Simulation summary

| Compound | Symmetry | System | Functional | Remark | Result |
|---|---|---|---|---|---|
| BaLaZn₁₀ | Pmmm | - | r2SCAN | - | L* (CIELAB colour) 85; a* value -3; yellowness (b*) 1; chroma (C*ab) 3 |
| Ca2Zn3In | Fmmm | - | r2SCAN | - | free-carrier plasma frequency 4.82 eV; Fermi-surface rms average of vF 6.41 ×10⁵ m/s; bulk resistivity × electron mean free path 15.1 ×10⁻¹⁶ Ω m²; smallest intraband plasma frequency 4.34 eV; ωp,max 5.49 eV; ρ × λ (best axis) 12.6 ×10⁻¹⁶ Ω m² |
| Mn4Te3Se | P-6m2 | - | HSE06 | - | calculated VBM–CBM gap 1.47 eV |
| Sr5N2S2 | C2/m | (110) surface, 13.4 Å film | LDA | - | surface electron affinity (EA) 2.79 eV |
| SrZn₂O₃ | Immm | - | ensemble Monte Carlo (on r²SCAN's valleys corrected by HSE06) | still rising where the simulation ends | maximum electron drift velocity 2.13 10⁷ cm/s |
| AgSbSO₂F₆ | P2₁/c | (10-1) facet, 4 F termination above F | r2SCAN | - | perpendicular relaxation of the outermost fluorine atoms away from the slab's central plane -0.08 Å |
| Cu6Zn3Sn3Se4S8 | Cm | S vacancy, site 2a at 0.03 0 0.08, in the growth that favours it most | r²SCAN with HSE06 band edges | further charges may be stable | E_f(q = 0, EF = E_VBM) 1.20 eV |
| HfTaFe₂ | Fm-3m | - | r2SCAN | - | imaginary part of the interband dielectric function at 0.5 eV 57; imaginary part of the interband dielectric function at 0.75 eV 29; imaginary part of the interband dielectric function at 1 eV 27; imaginary part of the interband dielectric function at 1.25 eV 25; imaginary part of the interband dielectric function at 1.5 eV 24; imaginary part of the interband dielectric function at 2 eV 25 |